C_B-S_N in c-BN was studied in r²SCAN (remark: C_B–S_N(0) can rearrange into a lower defect; C_B–S_N can rearrange into a lower defect), where its transition level above valence band (+1/0) equals 3.61 eV.
Within r2SCAN with HSE06 band edges, the Pt_Bi defect in Bi2Pt2O7 (Fd-3m) is found to have a transition level above valence band (+1/-1) of 0.69 eV and a transition level below conduction band (+1/-1) of 1.40 eV.
Within HSE06, the Ti_Mg defect in a-Ca–Mg–Si–O (10 at.% Ca, 10 at.% Mg, 20 at.% Si and 60 at.% O) (site-to-site average) (remark: this method failed its lab check; a learned potential made the glass; HSE06 spreads holes too much in silica) is found to have a transition level above valence band (+2/+1) of 2.57 eV, a transition level below conduction band (+2/+1) of 3.16 eV, a transition level above valence band (+1/0) of 4.40 eV, a transition level below conduction band (+1/0) of 1.33 eV, a transition level above valence band (0/-1) of 5.23 eV and a transition level below conduction band (0/-1) of 0.51 eV.
Si_Ge-Y_Ge in α-quartz GeO2 (P3121) was studied in r²SCAN (remark: Si_Ge–Y_Ge can rearrange into a lower defect), where its transition level above valence band (0/-1) equals 1.01 eV.
The Si_B defect in BaAl(BO3)F2 (P-62c) was studied in HSE06, where its transition level above valence band (+1/-1) equals 6.13 eV and its transition level below conduction band (+1/-1) equals 2.17 eV.
The Mg_In defect in In2Se3 (Cc) (Wyckoff position 4a (0, 0.08, 0)) was studied in DD-RSH-CAM, where its transition level above valence band (0/-1) equals 0.42 eV and its transition level below conduction band (0/-1) equals 1.40 eV.
Within PBE0, N_O-v_O in m-ZrO2 (remark: at or just beyond a band edge in HSE06) is found to have a transition level above valence band (-1/-2) of 5.62 eV and a transition level below conduction band (-1/-2) of 0.35 eV.
Within r2SCAN+rVV10 with HSE06 band edges, the Se_Si defect in GeSiSe3 (C2/m) (remark: further charges may be stable) is found to have a transition level above valence band (-1/-2) of 0.71 eV and a transition level below conduction band (-1/-2) of 0.83 eV.
Within DD-RSH-CAM, the O_i defect in Zn3O(SO4)2 (P21/m) is found to have a transition level above valence band (+2/+1) of 1.34 eV, a transition level below conduction band (+2/+1) of 7.00 eV, a transition level above valence band (+1/0) of 2.59 eV, a transition level below conduction band (+1/0) of 5.75 eV, a transition level above valence band (0/-2) of 5.09 eV and a transition level below conduction band (0/-2) of 3.25 eV.
The P_In defect in luzonite-type InGa3P4 was studied in DD-RSH-CAM, where its transition level above valence band (+2/+1) equals 1.30 eV, its transition level below conduction band (+2/+1) equals 0.85 eV, its transition level above valence band (+1/0) equals 1.32 eV, its transition level below conduction band (+1/0) equals 0.83 eV, its transition level above valence band (0/-1) equals 2.07 eV and its transition level below conduction band (0/-1) equals 0.08 eV.
The v_O defect in MgCdO2 (R-3m) was studied in r2SCAN with HSE06 band edges (remark: further charges may be stable), where its transition level above valence band (+2/+1) equals 2.07 eV, its transition level below conduction band (+2/+1) equals 0.86 eV, its transition level above valence band (+1/0) equals 2.29 eV and its transition level below conduction band (+1/0) equals 0.64 eV.
N on O's site in CaMgGe2O6 (C2/c) (site 8f at 0.14 0.03 0.01) was studied in DD-RSH-CAM (remark: further charges may be stable), where its transition level above valence band (+3/+1) equals 2.12 eV, its transition level below conduction band (+3/+1) equals 5.03 eV, its transition level above valence band (+1/0) equals 3.06 eV, its transition level below conduction band (+1/0) equals 4.10 eV, its transition level above valence band (0/-1) equals 3.54 eV and its transition level below conduction band (0/-1) equals 3.62 eV.
Within HSE06, C on O's site in Nb2P4O15 (P21) (site 2a at 0.48 0.77 0.72) is found to have a transition level above valence band (+2/+1) of 2.40 eV, a transition level below conduction band (+2/+1) of 2.94 eV, a transition level above valence band (+1/0) of 3.53 eV and a transition level below conduction band (+1/0) of 1.81 eV.
The v_As defect in BeSiAsP (I212121) was studied in HSE06, where its transition level above valence band (+1/0) equals 0.84 eV, its transition level below conduction band (+1/0) equals 0.69 eV, its transition level above valence band (0/-1) equals 1.35 eV and its transition level below conduction band (0/-1) equals 0.18 eV.
Y on Sr's site in orthorhombic Sr2Si (Pnma) (site 4c at 0.15 0.25 0.58) was studied in r2SCAN with HSE06 band edges (remark: further charges may be stable), where its transition level above valence band (+1/0) equals 0.81 eV and its transition level below conduction band (+1/0) equals 0.01 eV.
The Tm_Ca defect in SrCaSe2 (P4/nmm) was studied in HSE06 (remark: further charges may be stable; 4f levels left out), where its transition level above valence band (+1/0) equals 2.95 eV and its transition level below conduction band (+1/0) equals 0.04 eV.
The Pb_Bi defect in Bi2Si2O7 (C2/m) was studied in HSE06, where its transition level above valence band (+1/-1) equals 0.87 eV and its transition level below conduction band (+1/-1) equals 2.61 eV.
Within r2SCAN with HSE06 band edges, the v_La defect in La2YRhO6 (P21/c) (remark: further charges may be stable) is found to have a transition level above valence band (-2/-3) of 1.26 eV and a transition level below conduction band (-2/-3) of 2.37 eV.
Within r²SCAN, O on N's site in amorphous Si4O5N2 (mean over sites) (remark: the same calculation in HSE06 failed its lab check in oxides; a learned potential made the glass) is found to have a transition level above valence band (+1/0) of 2.29 eV and a transition level above valence band (0/-1) of 3.10 eV.
The Sb_Ga defect in wurtzite GaSb (P63mc) was studied in HSE06 (remark: further charges may be stable), where its transition level above valence band (+2/+1) equals 0.27 eV, its transition level below conduction band (+2/+1) equals 0.47 eV, its transition level above valence band (+1/0) equals 0.49 eV and its transition level below conduction band (+1/0) equals 0.25 eV.
Within r2SCAN with HSE06 band edges, the v_O defect in NaCa2Si3O8(OH) (P-1) (site multiplicity 2, Wyckoff letter i, coordinates 0.04, 0.99, 0.19) (remark: further charges may be stable) is found to have a transition level above valence band (+2/0) of 2.60 eV and a transition level below conduction band (+2/0) of 4.16 eV.
Within r2SCAN with HSE06 band edges, Cr on Ca's site in Ca4SiN4 (P21/c) (site 4e at 0.05 0.08 0.38) (remark: further charges may be stable) is found to have a transition level above valence band (+4/+3) of 0.36 eV, a transition level below conduction band (+4/+3) of 2.10 eV, a transition level above valence band (+3/+2) of 0.51 eV, a transition level below conduction band (+3/+2) of 1.95 eV, a transition level above valence band (+2/+1) of 1.09 eV and a transition level below conduction band (+2/+1) of 1.37 eV.
The v_Zn defect in beta-ZnC2O4 was studied in r2SCAN with HSE06 band edges (remark: further charges may be stable), where its transition level above valence band (+2/0) equals 1.79 eV, its transition level below conduction band (+2/0) equals 3.39 eV, its transition level above valence band (0/-2) equals 2.65 eV and its transition level below conduction band (0/-2) equals 2.53 eV.
I on Se's site in In4Se3 (Pnnm) (site 4g at 0.36 0.77 0) was studied in HSE06, where its transition level above valence band (+1/0) equals 0.60 eV and its transition level below conduction band (+1/0) equals 0.00 eV.